Computed values

LiAuSb<sub>2</sub> (C2/m)
functional: PBEsol
remark: doubtful: it relaxed to a cell whose proportions differ from the given one's by over 8%
formation energy: -0.25 eV per atom

NH<sub>5</sub>FeP<sub>3</sub>O<sub>10</sub> (C2/c)
functional: r2SCAN+U
formation energy: -1.80 eV per atom

Mg<sub>2</sub>CdZnSe<sub>4</sub> (I-42m)
functional: r2SCAN
formation energy: -1.13 eV per atom

GaOF (Pmmn)
functional: optB86b-vdW
formation energy: -2.25 eV per atom

CeGd<sub>2</sub>TaO<sub>7</sub> (Cmcm)
functional: r2SCAN+U
formation energy: -3.75 eV per atom

LuCuS<sub>2</sub> (P3m1)
functional: r2SCAN
formation energy: -1.56 eV per atom

PbSiO3 (P2/c)
functional: LAK
formation energy: -2.42 eV per atom
observed: formation enthalpy = -273.83 kcal/mol (alamosite)

CaLa<sub>5</sub>In<sub>6</sub> (Cmmm)
functional: r2SCAN
formation energy: -0.63 eV per atom

Ba<sub>3</sub>Ni<sub>2</sub>O<sub>6</sub> (I4/mmm)
functional: r2SCAN+U
formation energy: -2.04 eV per atom

LiSmS<sub>2</sub> (C2/m)
functional: r2SCAN+rVV10
formation energy: -2.05 eV per atom

Mn<sub>2</sub>Pd (I4/mmm)
functional: r2SCAN
formation energy: -0.34 eV per atom

UNiB<sub>4</sub> (I4/mmm)
functional: r2SCAN
formation energy: -0.53 eV per atom